DFT results

| formula | symmetry | functional | remark | magnetic moment per formula unit [μB] |
|---|---|---|---|---|
| cubic Pb<sub>2</sub>MgTeO<sub>6</sub> | - | r2SCAN+rVV10 | - | 0.00 |
| Ba<sub>3</sub>CrS<sub>5</sub> | P6<sub>3</sub>/mcm | r²SCAN | - | 0.00 |
| CoPt<sub>6</sub>Zn<sub>5</sub> | Immm | r²SCAN | - | 0.00 |
| TmPt<sub>2</sub> | Fd-3m | LDA | 4f moments left out | 0.00 |
| YCI | C2/m | r2SCAN+rVV10 | - | 0.00 |
| PbGeAs<sub>2</sub> | I-42d | HSE06+D3 | - | 0.00 |
| PbMnBr<sub>2</sub>I<sub>2</sub> | C2/m | LDA+U | another spin order may be lower | 5.00 |
| ZrF<sub>4</sub> | P2<sub>1</sub>/c | r²SCAN | - | 0.00 |